According to DFT-r2SCAN, Y₃Ag₂Zn₄ in C2/m, no. 12 has a width of the hyperbolic frequency range of 0.00 eV and a mean imaginary dielectric constant ε₂ due to interband transitions at wavelengths of 800 to 2500 nm of 36.
According to DFT-r2SCAN, Ag₃Cd₄ in Immm, no. 71 has a width of the hyperbolic frequency range of 0.00 eV and a mean imaginary dielectric constant ε₂ due to interband transitions at wavelengths of 800 to 2500 nm of 7.2.
According to DFT-r2SCAN, CaRuGe₃ in I4mm, no. 107 has a width of the hyperbolic frequency range of 0.00 eV and a mean imaginary dielectric constant ε₂ due to interband transitions at wavelengths of 800 to 2500 nm of 39.
At the DFT-r2SCAN level, ScGaSn₂ in P4/mmm, no. 123 shows a width of the hyperbolic frequency range of 0.00 eV and a mean imaginary dielectric constant ε₂ due to interband transitions at wavelengths of 800 to 2500 nm of 65.
According to DFT-r2SCAN, SrLaNi2P2 in P-3m1 has a width of the hyperbolic frequency range of 0.28 eV and a mean imaginary dielectric constant ε₂ due to interband transitions at wavelengths of 800 to 2500 nm of 17.
According to DFT-r2SCAN, Hf₆PtBi₂ in P6̄2m, no. 189 has a width of the hyperbolic frequency range of 0.00 eV and a mean imaginary dielectric constant ε₂ due to interband transitions at wavelengths of 800 to 2500 nm of 29.
At the DFT-r2SCAN level, CaMg4 in I4/m shows a width of the hyperbolic frequency range of 0.00 eV and a mean imaginary dielectric constant ε₂ due to interband transitions at wavelengths of 800 to 2500 nm of 59.
At the DFT-r2SCAN level, ScNi₂Al₂ in P4/nmm, no. 129 shows a width of the hyperbolic frequency range of 0.00 eV and a mean imaginary dielectric constant ε₂ due to interband transitions at wavelengths of 800 to 2500 nm of 43.
According to DFT-r2SCAN, BaPd₂GaSn in P4/nmm, no. 129 has a width of the hyperbolic frequency range of 0.00 eV and a mean imaginary dielectric constant ε₂ due to interband transitions at wavelengths of 800 to 2500 nm of 39.
At the DFT-r2SCAN level, CaPtAu₂Ga₄ in R3̄m, no. 166 shows a width of the hyperbolic frequency range of 0.46 eV and a mean imaginary dielectric constant ε₂ due to interband transitions at wavelengths of 800 to 2500 nm of 28.
At the DFT-r2SCAN level, Sr3Pt2Zn9 in Immm shows a width of the hyperbolic frequency range of 0.00 eV and a mean imaginary dielectric constant ε₂ due to interband transitions at wavelengths of 800 to 2500 nm of 46.
At the DFT-r2SCAN level, BaCa3Au4 in P4/mmm shows a width of the hyperbolic frequency range of 0.00 eV and a mean imaginary dielectric constant ε₂ due to interband transitions at wavelengths of 800 to 2500 nm of 16.
At the DFT-r2SCAN level, IrCu₂Zn in P4/mmm, no. 123 shows a width of the hyperbolic frequency range of 0.00 eV and a mean imaginary dielectric constant ε₂ due to interband transitions at wavelengths of 800 to 2500 nm of 26.
According to DFT-r2SCAN, YMg4Ga2 in Cmmm has a width of the hyperbolic frequency range of 0.00 eV and a mean imaginary dielectric constant ε₂ due to interband transitions at wavelengths of 800 to 2500 nm of 35.
At the DFT-r2SCAN level, Ba₂Cu₅Zn₅ in Pmmm, no. 47 shows a width of the hyperbolic frequency range of 0.00 eV and a mean imaginary dielectric constant ε₂ due to interband transitions at wavelengths of 800 to 2500 nm of 37.
At the r2SCAN+rVV10 level, AuSn₃Se₂ in I4/mmm, no. 139 shows a width of the hyperbolic frequency range of 0.00 eV and a mean imaginary dielectric constant ε₂ due to interband transitions at wavelengths of 800 to 2500 nm of 30.
According to r2SCAN+rVV10, La₃Sb₂Se in P3̄m1, no. 164 has a width of the hyperbolic frequency range of 0.00 eV and a mean imaginary dielectric constant ε₂ due to interband transitions at wavelengths of 800 to 2500 nm of 2.2.
At the DFT-r2SCAN level, Cu₄AuSi in Imma, no. 74 shows a width of the hyperbolic frequency range of 0.00 eV and a mean imaginary dielectric constant ε₂ due to interband transitions at wavelengths of 800 to 2500 nm of 45.
According to DFT-r2SCAN, Y₂Zn₃In₃ in Pmmm, no. 47 has a width of the hyperbolic frequency range of 0.00 eV and a mean imaginary dielectric constant ε₂ due to interband transitions at wavelengths of 800 to 2500 nm of 30.
According to DFT-r2SCAN, AgAl6 in R-3m has a width of the hyperbolic frequency range of 0.00 eV and a mean imaginary dielectric constant ε₂ due to interband transitions at wavelengths of 800 to 2500 nm of 107.
At the r2SCAN+rVV10 level, SrSeBr in Cmce, no. 64 shows a width of the hyperbolic frequency range of 2.85 eV and a mean imaginary dielectric constant ε₂ due to interband transitions at wavelengths of 800 to 2500 nm of 0.72.
According to DFT-r2SCAN, Y₃PdGa₃ in C2/m, no. 12 has a width of the hyperbolic frequency range of 0.00 eV and a mean imaginary dielectric constant ε₂ due to interband transitions at wavelengths of 800 to 2500 nm of 36.
According to DFT-r2SCAN, Y₇Rh₂Te₂ in Imm2, no. 44 has a width of the hyperbolic frequency range of 0.00 eV and a mean imaginary dielectric constant ε₂ due to interband transitions at wavelengths of 800 to 2500 nm of 31.
At the DFT-r2SCAN level, Ni₁₂Sn₃Sb in P4/mmm, no. 123 shows a width of the hyperbolic frequency range of 0.00 eV and a mean imaginary dielectric constant ε₂ due to interband transitions at wavelengths of 800 to 2500 nm of 60.
According to DFT-r2SCAN, HfCuAu₂ in Pmmn, no. 59 has a width of the hyperbolic frequency range of 0.00 eV and a mean imaginary dielectric constant ε₂ due to interband transitions at wavelengths of 800 to 2500 nm of 30.
At the DFT-r2SCAN level, CaMgPd₅P₂ in P4/mmm, no. 123 shows a width of the hyperbolic frequency range of 0.00 eV and a mean imaginary dielectric constant ε₂ due to interband transitions at wavelengths of 800 to 2500 nm of 40.
According to DFT-r2SCAN, Ca3Ir2Zn in R-3c has a width of the hyperbolic frequency range of 0.01 eV and a mean imaginary dielectric constant ε₂ due to interband transitions at wavelengths of 800 to 2500 nm of 12.
At the DFT-r2SCAN level, ZnAl₄ in I4/m, no. 87 shows a width of the hyperbolic frequency range of 0.00 eV and a mean imaginary dielectric constant ε₂ due to interband transitions at wavelengths of 800 to 2500 nm of 39.
According to DFT-r2SCAN, Ba2Pt4AuSn3 in P-4m2 has a width of the hyperbolic frequency range of 0.00 eV and a mean imaginary dielectric constant ε₂ due to interband transitions at wavelengths of 800 to 2500 nm of 31.
At the DFT-r2SCAN level, In₄GaBi in Immm, no. 71 shows a width of the hyperbolic frequency range of 0.00 eV and a mean imaginary dielectric constant ε₂ due to interband transitions at wavelengths of 800 to 2500 nm of 92.
At the DFT-r2SCAN level, Au₄SnSb in C2/m, no. 12 shows a width of the hyperbolic frequency range of 0.00 eV and a mean imaginary dielectric constant ε₂ due to interband transitions at wavelengths of 800 to 2500 nm of 51.
At the DFT-r2SCAN level, LaCuZn₂Al in Imm2, no. 44 shows a width of the hyperbolic frequency range of 0.00 eV and a mean imaginary dielectric constant ε₂ due to interband transitions at wavelengths of 800 to 2500 nm of 37.